LiErS2 in R-3m was studied in DFT-HSE06 (remark: other calculations of this phase find no net moment), where its total magnetic moment per formula unit equals 3.00 μB.

Ba2PmBiO6 in C2/m was studied in DFT-r2SCAN (remark: 4f moments left out), where its total magnetic moment per formula unit equals 0.00 μB.

MgRuAl in Pmmm was studied in N12, where its total magnetic moment per formula unit equals 0.13 μB.

TiIn2AlO6 in R3 was studied in DFT-PBEsol (remark: another spin order may be lower), where its total magnetic moment per formula unit equals 0.68 μB.

Ru5Al3 in Im-3m was studied in DFT-r2SCAN, where its total magnetic moment per formula unit equals 0.00 μB.

Within DFT-r2SCAN, Sc2BiTe in R-3m is found to have a total magnetic moment per formula unit of 0.00 μB.

CeOsPN in P4/nmm was studied in DFT-r2SCAN, where its total magnetic moment per formula unit equals 0.00 μB.

Sc2Mn3Fe in P63/mmc was studied in DFT-HSE06, where its total magnetic moment per formula unit equals 13.07 μB.